When MnPt2Al (space group Cmmm) is calculated with HSE06 (remark: not the ground state), the total spin moment is 4.64 μB per formula unit. We ran r2SCAN on K<sub>2</sub>AlF<sub>5</sub> (dipotassium pentafluoroaluminate) (space group P4/mmm, no. 123) and found that its total spin moment is 0.00 μB per formula unit. We ran r2SCAN+rVV10 on Pb29O50 (space group C2/m) and found that its total spin moment is 0.00 μB per formula unit. We ran HSE06 on PbSiO<sub>4</sub> (space group I4<sub>1</sub>/amd, no. 141) and found that its total spin moment is 0.00 μB per formula unit. When BiRhTe (space group Pca2<sub>1</sub>, no. 29) is calculated with r2SCAN+rVV10, the total spin moment is 0.00 μB per formula unit. When Ca<sub>3</sub>PdP<sub>2</sub> (space group Pnma, no. 62) is calculated with r2SCAN, the total spin moment is 0.00 μB per formula unit. We ran r2SCAN on MnSn<sub>4</sub>Te<sub>2</sub>Se<sub>3</sub> (space group Cm, no. 8) (remark: another spin order may be lower) and found that its total spin moment is 5.0 μB per formula unit. When half-Heusler HfNiSn (space group F-43m) is calculated with r2SCAN, the total spin moment is 0.00 μB per formula unit.